Compound, Symmetry, System, Method, Remark, Result, experimental value
Ba₂PdHfO₆, Fm3̄m, -, r2SCAN, -, high-frequency relative permittivity 6.43; ionic contribution to the dielectric constant 16.7; refr. index 2.53; optical birefringence 0.000; below-gap reflectance 0.189; electronic polarizability 20.9 Å³ per formula unit, -
RbK₃I₄Br₂Cl₂, P1, -, HSE06, -, ΔE_f -1.37 eV atom⁻¹, -
La₃Ni₂PtZn₃, P6̄2m, -, r2SCAN, -, unscreened plasma energy of the conduction electrons 3.67 eV; lowest principal unscreened plasma frequency 3.32 eV; lowest-energy plasmon 11.85 eV; −Re(ε)/Im(ε) at a wavelength of 633 nm 0.23; total solar absorptance of an opaque surface 37 %; T_vis of a 10 nm film 27 %, -
In₃HfBr₇, Cm, -, r²SCAN+rVV10, -, nearest-neighbour Hf–Br distance 2.60 Å; nearest-neighbour In–Br distance 2.88 Å, -
Sr₆ZnIr₂O₁₂, C2/m, -, r2SCAN, -, K/G 1.99; longitudinal wave speed c_L 5.64 km s⁻¹; shear-wave speed c_s 3.09 km s⁻¹; average sound velocity 3.45 km s⁻¹; Debye temp. 427 K; lower limit of lattice thermal conductivity 1.1 W/mK, -
Ti₆Mn₅In, Immm, -, r2SCAN, -, volumetric mass density 6.01 g/cm3, -
Ca₄Pt, Pm3̄m, -, vdW-DF3-opt2, without LO-TO splitting, top zone-centre optical mode 224 cm^-1, -
Y₃N₂S, P3̄m1, -, r2SCAN, -, Re(ε) at 633 nm -0.38; imaginary part of the dielectric function at 633 nm 2.1, -
Ca₂HfTiO₆, P2₁/c, -, r2SCAN, -, K/G 1.72; longitudinal wave speed c_L 7.54 km s⁻¹; shear-wave speed c_s 4.32 km s⁻¹; average sound velocity 4.80 km s⁻¹; Debye temp. 625 K; lower limit of lattice thermal conductivity 1.7 W/mK, -
ZnIn₂SnP₄, I4̄2m, "Vac_Sn center, in the growth that favours it most", r²SCAN with HSE06 band edges, -, formation energy in the +2 charge state with the Fermi level at the valence band maximum 1.52 eV; formation energy in the +1 charge state with the Fermi level at the valence band maximum 2.11 eV; formation energy in the 0 charge state with the Fermi level at the valence band maximum 2.29 eV; formation energy in the -2 charge state with the Fermi level at the valence band maximum 5.85 eV; formation energy in the -3 charge state with the Fermi level at the valence band maximum 7.37 eV; formation energy in the -4 charge state with the Fermi level at the valence band maximum 8.91 eV, -
LaIr2O6, P-31m, -, "r²SCAN+DMFT at 600 K with no U on the anions, paramagnetic", "as a metal, which may be false", lowest DMFT plasmon energy E_p (most conductive polarization or polarization average) 1.22 eV, -
As₂Se₂S, R3̄m, -, r²SCAN+rVV10, -, splitting of the top two valence bands 0.79 eV, -
CrI₂, Cmc2₁, -, r²SCAN+U+rVV10, -, shear modulus G 10.0 GPa; modulus of elasticity 25.3 GPa; Poisson's ratio ν 0.26; volumetric mass density 5.02 g/cm3; K 15.5 GPa; A^U 1.7, CrI2 (phase not stated): density = 5.02 g/cm³
Zr₂Co₃Ga, P6₃/mmc, -, r2SCAN, -, volumetric mass density 8.09 g/cm3; ΔE vs. competing phases 45 meV per atom; E_coh per atom 5.07 eV atom⁻¹; D(E_F) 0.48 per eV per atom, -
BeCuAlSe₃, Cm, -, PBE0, -, computed minimum direct energy gap 3.148 eV, -
double perovskite Sr₂AlNbO₆, -, +2.4% uniaxial strain along [111], HSE06, -, computed electronic band gap 4.51 eV, -
HfNb₁₁, Cmmm, -, r2SCAN, -, stiffness coefficient c44 10.9 GPa; stiffness coefficient c55 11.3 GPa; stiffness coefficient c66 52.5 GPa, -
Sr₄Ni₂AgAuAl₈, Cm, -, HSE06, doubtful: it includes the strain energy of another functional's geometry, ΔE_f -0.42 eV atom⁻¹, -
V₂(PO₄)₃, P2₁/c, -, r²SCAN+U, -, opposite-spin valence band edge below the VBM 1.07 eV; width of the fully spin-polarized energy window above the CBM 0.10 eV, -
TiMnRhGe, F-43m, -, PET-OMat-S (machine-learned potential), -, lowest zone-centre optic mode frequency (negative when imaginary) 206.8 cm^-1, -
MnAlGeO₅, Pnnm, -, r²SCAN+U, -, electron mass parallel to the c-axis 1.3 m0; electron effective mass along b 16 m0; electron effective mass m_e* along the a direction 17 m0, -
Mg₄Bi₂O, I4/mmm, -, r2SCAN, doubtful: the gap is so narrow that the bands may be inverted, orientationally averaged effective hole mass (harmonic average) 0.278 m0, -
In₃Ga₂N₄As, R3m, "+2.25% uniaxial strain along [0001], other dimensions held", PBEsol, -, density of states N(E) averaged over approximately E_F ± 0.2 eV 0.043 states/eV per atom; E_strained − E_unstrained 5.706 meV per atom; σ_uniaxial (tensile > 0) 5.027 GPa, -
Al₆P₃As₂Sb, Pmm2, -, HSEsol, -, computed minimum direct energy gap 1.530 eV, -
BaGeS3, P21/c, -, r²SCAN+rVV10, -, EFG V_zz (Ba) 4.96 ×10²¹ V/m²; (V_xx − V_yy)/V_zz at the Ba site 0.40; magnitude of C_Q(Ba) 28.3 MHz; highest Ba NQR frequency 14.5 MHz; EFG V_zz (Ge) -9.39 ×10²¹ V/m²; (V_xx − V_yy)/V_zz at the Ge site 0.81, -
Zr₄Fe₅Al, P4/mmm, -, r2SCAN, -, ΔE_f -0.07 eV atom⁻¹, -
BeTe (110) (F4̄3m)/ZnS (110) (F4̄3m) heterojunction, -, -, HSE06, -, VBO (BeTe − ZnS) 1.81 eV, -
P-4m2 HgCdTe2(001) [zincblende (100)] on F-43m GaN(100), -, -, r²SCAN+rVV10, -, closest atomic contact across the interface 2.05 Å, -
sanbornite (BaSi₂O₅), -, -, r²SCAN + spin-orbit coupling, -, magnitude of the valence-band spin splitting 0.00 meV; valence-band spin-splitting constant 0.00 eV Å; conduction-electron spin splitting 0.00 meV; linear spin-splitting coefficient of the conduction band 0.00 eV Å, -
"Pt (111) (Fm3̄m) on In₂Si₂O₇ (010) (C2/m), lattice match 3", -, -, r²SCAN+rVV10 with HSE06 band edges, this method failed a lab check: a barrier's change between two metals on one substrate, Schottky barrier Φ_n 1.81 eV; Schottky barrier Φ_p 2.97 eV, -
ZrRhZn4, F-43m, -, r2SCAN, -, magnetisation μ_0M 0.13 T; spin polarization at the Fermi level 100 %, -
C₁₄H₉F₃N₄O, P1̄, -, r²SCAN+rVV10, -, EFG V_zz (O) -12.6 ×10²¹ V/m²; (V_xx − V_yy)/V_zz at the O site 0.72; magnitude of C_Q(O) 7.82 MHz; highest O NQR frequency 2.17 MHz, -